| Crystal | Symmetry | System | Theory | Remark | Result |
|---|---|---|---|---|---|
| Pb4Zr3TiO12 | Cm | holes | HSE06+SOC | - | peak relaxation-time-normalized power factor at room temperature with S at least 100 μV K⁻¹ in absolute value 11 ×10¹⁰ W/(m K² s) |
| IrCrO₄ | P2/c, monoclinic | - | r2SCAN+U | - | Cr-3d N(E_F) per eV per Cr atom 0.30; Ir-5d N(E_F) per eV per Ir atom 0.74; O-2p N(E_F) per eV per O atom 0.22 |
| PtAlTe4 | C2/m | - | r2SCAN+rVV10 | - | reflectivity (450 nm) 44 %; reflectivity (550 nm) 55 %; reflectivity (633 nm) 55 %; reflectivity (650 nm) 54 % |
| monoclinic Bi₂Rh | - | neutral Va_Bi, Wyckoff position 4e at (0.35, 0.64, 0.13), Bi-rich limit | r2SCAN meta-GGA | - | formation energy of the unrelaxed defect 2.66 eV; total magnetic moment change ΔM 0.0 Bohr magnetons |
| MgTl2SiTe4 | I-42m | +3% uniaxial strain along [100] | r2SCAN meta-GGA | - | average volume per atom 32.9 Å³ per atom |
| Rh(001) bonded to SrO-terminated SrTiO₃(001) (cubic perovskite type) | - | - | r2SCAN+rVV10 | this method failed a lab check: a work of adhesion's change between two substrates | interfacial cleavage energy 1.22 J/m^2; work of adhesion (capped at twice the metal surface energy) 1.22 J/m^2; contact angle θ 127 ° |
| GaPtMgCa | Amm2, orthorhombic | - | r2SCAN meta-GGA | - | volume-normalized absorption cross section of a small nanosphere in water (400–700 nm) 20 μm²/μm³; volume-normalized absorption cross section of a small nanosphere in water (700–1350 nm) 5.9 μm²/μm³ |
| CuMg₂Ba₂P₃ | P6₃/mmc, hexagonal | - | r2SCAN+rVV10 | - | compression modulus 60 GPa |